Li3Ba3Lu2BiO9 (space group C2221)
functional: r2SCAN
incompressibility: 98 GPa

SnHfGeSiO8 (space group Imm2, orthorhombic)
functional: PBEsol
incompressibility: 217 GPa

V4BaO9 (space group P2/c, monoclinic)
functional: r2SCAN+U
incompressibility: 89 GPa

AlFe2 (space group P-3m1, trigonal)
functional: PBEsol
incompressibility: 170 GPa

Zr2HfSc3 (space group Pmmn, orthorhombic)
functional: r2SCAN
incompressibility: 70 GPa

ZnSr2Si3 (space group Fmmm, orthorhombic)
functional: r2SCAN
incompressibility: 62 GPa

Ca3As4 (space group Fdd2, orthorhombic)
functional: r2SCAN+rVV10
incompressibility: 49 GPa

Ti2NiO5 (space group Cmcm, orthorhombic)
functional: r2SCAN+U
incompressibility: 185 GPa

Sn3MgSr (space group I-4m2, tetragonal)
functional: r2SCAN
incompressibility: 39 GPa

GaZnCa6 (space group I4/mmm, tetragonal)
functional: r2SCAN
incompressibility: 25 GPa

Zn5HgSe2Te4 (space group P3m1, trigonal)
functional: PET-MAD-S 1.6 (machine-learned potential)
incompressibility: 49 GPa

Al2Sr3N4 (space group Pnna, orthorhombic)
functional: r2SCAN
incompressibility: 94 GPa